Calculated properties

formula & symmetry & case & functional & result \\
\hline
BaZnIn3 & I-4m2 & - & PBEsol & lowest optical phonon at the zone centre (negative if imaginary) 22.36 cm⁻¹ \\
Hg4SiGe3Te4 & P3m1 & -2.25% biaxial strain in the (0001) plane & PET-OMat-S (machine-learned potential) & lowest optical phonon at the zone centre (negative if imaginary) 32.73 cm⁻¹ \\
In3Ga2Al2As7 & R3m & - & r2SCAN & lowest optical phonon at the zone centre (negative if imaginary) 30.57 cm⁻¹ \\
Ta2TiSi3C6 & P3m1 & +1.2% shear strain between [0001] and [11-20] & PBEsol & lowest optical phonon at the zone centre (negative if imaginary) 45.53 cm⁻¹ \\
Sc2Ag3 & I4/mmm & - & r2SCAN & lowest optical phonon at the zone centre (negative if imaginary) 89.80 cm⁻¹ \\
V5Sn & Cmmm & - & PBEsol & lowest optical phonon at the zone centre (negative if imaginary) 126.2 cm⁻¹ \\
ordered TaGe0.25Sn0.75 & Cmmm & - & PBEsol & lowest optical phonon at the zone centre (negative if imaginary) -71.62 cm⁻¹ \\
YCoAl2 & Cmcm & - & MACE-MPA-0 (machine-learned potential) & lowest optical phonon at the zone centre (negative if imaginary) 107.2 cm⁻¹ \\
BaBi2HfO6 & R3 & - & MACE-MPA-0 (machine-learned potential) & lowest optical phonon at the zone centre (negative if imaginary) 72.11 cm⁻¹ \\
BaCd2P2 & P-3m1 & +1.5% biaxial strain in the (11-20) plane & PBEsol & lowest optical phonon at the zone centre (negative if imaginary) 65.01 cm⁻¹ \\
ordered Mg0.25Cd0.25Zn0.5Te0.25Se0.75 & Cm & - & r2SCAN & lowest optical phonon at the zone centre (negative if imaginary) 56.40 cm⁻¹; mean electronic relative permittivity 6.121; long-wavelength refractive index (mean over directions) 2.474 \\
MgAg2SnTe4 & I-4 & +1.2% uniaxial strain along [100] & r2SCAN & lowest optical phonon at the zone centre (negative if imaginary) 27.89 cm⁻¹ \\
NbIrCo & P6_3/mmc & - & PET-OMat-S (machine-learned potential) & lowest optical phonon at the zone centre (negative if imaginary) 103.1 cm⁻¹ \\
SrLaFe & Cmcm & - & MACE-MPA-0 (machine-learned potential) & lowest optical phonon at the zone centre (negative if imaginary) 41.46 cm⁻¹ \\
Cd6SeTe5 & P3m1 & - & r2SCAN & lowest optical phonon at the zone centre (negative if imaginary) 18.72 cm⁻¹; mean lattice thermal conductivity at 300 K 4.000 W/(m K); lattice thermal conductivity across the c axis at 300 K 4.134 W/(m K); mean lattice thermal conductivity at 300 K with a single isotope of each element 4.048 W/(m K) \\
L12 Ni3Ge & Pm-3m & - & PBEsol & lowest optical phonon at the zone centre (negative if imaginary) 171.9 cm⁻¹ \\